BEEF-vdW gives Co3Cu4Sc2 (space group Fmmm) (remark: other calculations of this phase find no net moment) a magnetic moment per formula unit of 2.95 μB.
r²SCAN gives Ho5Tl3 (space group I4/mcm) (remark: 4f moments left out) a magnetic moment per formula unit of 0.00 μB.
r²SCAN+U gives C2CuO6Rb2 (space group Fdd2) a magnetic moment per formula unit of 0.00 μB.
r²SCAN gives MnSiTb (space group P4/nmm) (remark: 4f moments left out) a magnetic moment per formula unit of 0.00 μB.
r²SCAN+rVV10 predicts that C6H8CoO4 (space group P2/c) has a magnetic moment per formula unit of 0.00 μB.
r²SCAN gives Ag4S6SeTe (space group Cm) a magnetic moment per formula unit of 0.00 μB.
r²SCAN+rVV10 gives Bi3PbS6 (space group Cmc21) a magnetic moment per formula unit of 0.00 μB.
HSE gives CuIn3P2Te2 (space group P-4m2) a magnetic moment per formula unit of 0.00 μB.
HSE gives cubic Na3SbSe4 (space group I-43m) a magnetic moment per formula unit of 0.00 μB.
r²SCAN predicts that Fe2K2O13Ta4 (space group C2/m) (remark: another spin order may be lower) has a magnetic moment per formula unit of 8.00 μB.
DFT-LDA gives NiPt2Cu3 (space group Pmmm) (remark: another spin order may be lower) a magnetic moment per formula unit of 0.85 μB.
GGA-PBEsol gives BCoNi (space group Fmmm) (remark: other calculations of this phase find no net moment) a magnetic moment per formula unit of 0.61 μB.
r²SCAN+rVV10 gives BiCs2HgI6 (space group Fm-3m) a magnetic moment per formula unit of 0.00 μB.
r²SCAN gives Ge63Tc (space group P-43m) (remark: the magnetic order is undecided) a magnetic moment per formula unit of 0.99 μB.
optB88-vdW predicts that FeCo6Pd2 (space group C2/m) (remark: another spin order may be lower) has a magnetic moment per formula unit of 13.42 μB.
r²SCAN+rVV10 predicts that Cs2Mg24Te25 (space group I-4m2) has a magnetic moment per formula unit of 0.00 μB.